Within r²SCAN, NiCaSi2 [P6_3/mmc, no. 194] is found to have a Ca 3d PDOS at E_F (states/eV/Ca atom) of 0.28, a Ni 3d PDOS at E_F (states/eV/Ni atom) of 0.26 and a Si 3p PDOS at E_F (states/eV/Si atom) of 0.26.

Within r²SCAN, RbBe4B3O9 [Pnma, no. 62] is found to have a K/μ of 1.30, a v_l of 6.84 km/s, a speed of sound (transverse waves) of 4.21 km/s, a mean acoustic wave velocity of 4.65 km/s, a Debye temp. of 634 K and a minimum lattice thermal conductivity of 1.8 W/(m·K).

V2GdO4 [Fddd, no. 70] was studied in r2SCAN+U, where its calculated electronic band gap equals 0.8 eV.

AlGaSb2 [Cm, no. 8] was studied in LAK, where its calculated electronic band gap equals 0.9 eV.

Mg4Nb2O9 [P-3c1] was studied in r²SCAN, where its shear modulus G equals 80.3 GPa, its elastic modulus equals 206 GPa, its Poisson coefficient equals 0.29, its volumetric mass density equals 4.39 g cm⁻³, its bulk modulus of elasticity equals 160 GPa and its universal elastic anisotropy (A_U) equals 0.30.

Within evGW0@r2SCAN, NaHCl2 [Pnnm, no. 58] (+1.5% uniaxial deformation along [010]) is found to have a calculated electronic band gap of 8.9 eV.

SF2 (sulfur difluoride) [P4_2/mnm, no. 136] was studied in HSE06, where its calculated minimum direct band gap equals 2.47 eV.

ScYLa4 [Cmmm, no. 65] was studied in r²SCAN, where its mean Bader charge on lanthanum atoms equals 0.05 e, its mean Bader charge on yttrium atoms equals 0.19 e and its mean Bader charge on scandium atoms equals -0.37 e.

Cd2Pd3 [I4/mmm, no. 139] was studied in PET-OMat-S (machine-learned potential), where its formation energy equals -0.3 eV/atom.

Within r2SCAN+rVV10, Tl3As2Br9 [Cm, no. 8] is found to have a mean Bader charge on thallium atoms of 0.76 e, a mean Bader charge on arsenic atoms of 1.04 e and a mean Bader charge on bromine atoms of -0.48 e.

GaIn3La4 [Pmm2, no. 25] was studied in r²SCAN, where its electric field gradient V_zz at Ga equals 3.68 ×10²¹ V/m², its gallium electric field gradient (EFG) asymmetry parameter equals 0.99, its absolute value of the nuclear quadrupole coupling constant of gallium equals 15.2 MHz and its highest-frequency Ga NQR line equals 8.75 MHz.

Within r²SCAN, Np3MnLi3Se8 [R-3m, no. 166] is found to have a Mn 3d PDOS at E_F (states/eV/Mn atom) of 0.49, a Np 6d PDOS at E_F (states/eV/Np atom) of 0.10, a Np 5f PDOS at E_F (states/eV/Np atom) of 0.91 and a Se 4p PDOS at E_F (states/eV/Se atom) of 0.34.

Sn2Ti3Mn3Li4O16 [Cm, no. 8] was studied in r2SCAN+U, where its J_s equals 0.19 T.

Within r²SCAN, rock-salt ZrC [Fm-3m] is found to have a √⟨u²⟩ per Cartesian component for Zr at 298 K of 0.048 Å and a √⟨u²⟩ per Cartesian component for C at 298 K of 0.060 Å.

NbCu3TeSe3 [R3m, no. 160] was studied in r²SCAN (remark: without LO-TO splitting), where its highest phonon wavenumber at q = 0 (without LO–TO splitting) equals 313 1/cm.

CdBa2 [I4/mmm, no. 139] was studied in PBEsol, where its average DOS within approximately ±0.4 eV of the Fermi level equals 1.015 states/eV per atom.

Within r²SCAN, YNb2Ru5B2 [Cmmm] is found to have an imaginary part of the interband dielectric function at 3 eV of 28 and an imaginary part of the interband dielectric function at 5 eV of 13.

Within r2SCAN with HSE06 band edges, a vacant Sb site in Au3Y3Sb4 [I-43d, no. 220] (under the most favorable growth conditions for the defect) (remark: further charges may be stable) is found to have a ΔH_f (E_F = E_VBM + E_g/2) of 2.03 eV.

Ir9FeCr2 [P4/mmm, no. 123] was studied in r²SCAN, where its magnitude of the spin contribution to the chromium magnetic moment in the presence of SOC equals 2.16 μ_B, its magnitude of the spin contribution to the iron magnetic moment in the presence of SOC equals 3.23 μ_B and its net spin moment μ_S from a spin-orbit calculation equals 5.96 μB per formula unit.

H10B2N2 (hydrazine bisborane) [Pc, no. 7] was studied in r2SCAN+rVV10, where its stiffness coefficient c44 equals 3.7 GPa, its stiffness coefficient c55 equals 16.7 GPa, its stiffness coefficient c66 equals 10.9 GPa, its stiffness coefficient c15 equals 6.7 GPa, its stiffness coefficient c25 equals -3.7 GPa and its stiffness coefficient c35 equals 7.4 GPa.

Al5CuTe8 [C2, no. 5] was studied in r2SCAN+rVV10, where its mean Bader basin volume V_Bader of Cu equals 17.0 Å3, its mean Bader basin volume V_Bader of Al equals 8.7 Å3 and its mean Bader basin volume V_Bader of Te equals 45.2 Å3.

AlZnIrTi [F-43m, no. 216] was studied in BLYP, where its formation energy equals -0.7 eV/atom.

Mn5Si4O14 [P-1] was studied in r2SCAN+U, where its energy above the convex hull equals 64 meV/atom and its volumetric mass density equals 3.47 g cm⁻³.

N on the O site in rutile titanium dioxide [P4_2/mnm, no. 136] was studied in r2SCAN with HSE06 band edges (remark: further charges may be stable), where its zero-phonon line energy E_ZPL for capture of an electron by the defect with charge 0 equals 2.14 eV, its reorganization energy for electron capture by the q = 0 defect equals 1.05 eV, its mean phonon energy ħω for electron capture at q = 0 equals 60 meV, its lower bound on the Huang–Rhys factor S for electron capture in charge state 0 equals 17.4, its classical barrier height E_b for radiationless electron capture at defect charge 0 equals 0.28 eV and its PL peak position for radiative electron capture by the 0 charge state equals 1.09 eV.

BiS (bismuth monosulfide) [Pnma, no. 62] was studied in HSE06, where its calculated electronic band gap equals 0.6 eV.

Within r²SCAN, Al5AuPtSr (011) [Imm2, no. 44] (top layer a half-occupied layer of Sr, then Al and Pt) is found to have a vacuum work function of 2.9 eV.

ScGeTe4 [Cmc2_1, no. 36] (external pressure of 1.5 GPa) was studied in r2SCAN+rVV10, where its lattice parameter a equals 3.912 Å, its lattice parameter b equals 15.63 Å, its c equals 11.13 Å, its volumetric mass density equals 6.128 g cm⁻³ and its ⟨d_NN⟩ equals 2.732 Å.

Fe2Ni5Zn [I4/mmm] was studied in r²SCAN, where its bulk modulus B_0 equals 189 GPa.

Pd6AcRbO8 [Pm-3, no. 200] was studied in HSE06, where its calculated electronic band gap equals 0.4 eV.

Within r²SCAN, NiAgTe [P4/nmm, no. 129] is found to have a mean interband ε″ (800–2500 nm) of 13.

Within r²SCAN, HfInMnS3 [Cmcm, no. 63] is found to have a Mn–S nearest-neighbor distance of 2.38 Å, a Hf–S nearest-neighbor distance of 2.54 Å and an In–S nearest-neighbor distance of 3.02 Å.

Within r2SCAN with HSE06 band edges, Ru/Cd2SeTe(001) (remark: this method failed a lab check: a barrier's change between two contacts on one III–V crystal; this method failed a lab check: a barrier's change between two nitrides or other such compounds on Si or Ge) is found to have a φ_Bn of 0.232 eV and a φ_Bp of 0.865 eV.